Computed values

Crystal  Symmetry  System  Functional  Result  experimental value
8H-ZnS  P63mc, no. 186  pressure: 6 GPa  PET-OMAD-S (machine-learned potential)  mean lattice thermal conductivity at 300 K 28.54 W/(m K); lattice thermal conductivity across the c axis at 300 K 29.94 W/(m K); lattice thermal conductivity along the c axis at 300 K 25.73 W/(m K); mean lattice thermal conductivity at 300 K with a single isotope of each element 32.35 W/(m K)  ZnS (cubic, F-43m) at ambient pressure: thermal conductivity = 0.27 W/(cm K), or 27 W/(m K) (300 K); ZnS (phase not stated) at ambient pressure: thermal conductivity = 27 W/(m K) (polycrystal, CVD, multispectral grade); ZnS (wurtzite, P63mc) at ambient pressure: thermal conductivity = 27 W/(m K) (in the basal plane)
ordered NiGe0.5Si0.5  P21/m, no. 11  (100) surface, half a layer of Ge termination above Si  r²SCAN  work function 4.8 eV  -